We ran r²SCAN+rVV10 on Ho2Se3 (Fddd) and found that its holmium phonon band centre is 105 1/cm and its selenium phonon band centre is 143 1/cm. We ran r²SCAN on Sr3Ge2B6O16 (P-1) and found that its strontium phonon band centre is 130 1/cm, its germanium phonon band centre is 310 1/cm, its boron phonon band centre is 856 1/cm and its oxygen phonon band centre is 535 1/cm. We ran r²SCAN on Gd2O3 (R-3c) and found that its gadolinium phonon band centre is 139 1/cm and its oxygen phonon band centre is 370 1/cm. When SmMn(SeO3)2Cl (P-1) is calculated with r²SCAN+U, the samarium phonon band centre is 129 1/cm, the manganese phonon band centre is 166 1/cm, the selenium phonon band centre is 257 1/cm, the chlorine phonon band centre is 155 1/cm and the oxygen phonon band centre is 430 1/cm. We ran r²SCAN on RbAuF6 (R-3) and found that its rubidium phonon band centre is 74 1/cm, its gold phonon band centre is 191 1/cm and its fluorine phonon band centre is 315 1/cm. When Sc3Ir4Sn (R-3m) is calculated with r²SCAN, the scandium phonon band centre is 247 1/cm, the iridium phonon band centre is 107 1/cm and the tin phonon band centre is 149 1/cm. We ran r²SCAN on Zn2(SO3)(SO4) (P-1) and found that its zinc phonon band centre is 168 1/cm, its sulfur phonon band centre is 583 1/cm and its oxygen phonon band centre is 490 1/cm. We ran r²SCAN on Ag2InBSe4 (I-4) and found that its silver phonon band centre is 71 1/cm, its indium phonon band centre is 121 1/cm, its boron phonon band centre is 511 1/cm and its selenium phonon band centre is 159 1/cm. When C6H15BrN3NaO3 (P31c) is calculated with r²SCAN+rVV10, the sodium phonon band centre is 188 1/cm, the carbon phonon band centre is 913 1/cm, the oxygen phonon band centre is 474 1/cm, the nitrogen phonon band centre is 616 1/cm, the hydrogen phonon band centre is 1734 1/cm and the bromine phonon band centre is 85 1/cm. We ran r²SCAN on MgCr2V2S8 (Imm2) and found that its first moment of the normalized phonon density of states is 242 1/cm, its Θ_D from the first moment of the phonon DOS is 464 K, its largest phonon DOS gap is 23 1/cm, its vibrational energy at 0 K is 45.0 meV/atom and its specific heat c_v at 298 K is 0.587 kJ/(kg K). We ran r²SCAN on Y6IrO12 (R-3) and found that its yttrium phonon band centre is 190 1/cm, its iridium phonon band centre is 198 1/cm and its oxygen phonon band centre is 417 1/cm. When Ba2YInS5 (Cmc21) is calculated with r²SCAN+rVV10, the barium phonon band centre is 91 1/cm, the yttrium phonon band centre is 147 1/cm, the indium phonon band centre is 121 1/cm and the sulfur phonon band centre is 219 1/cm.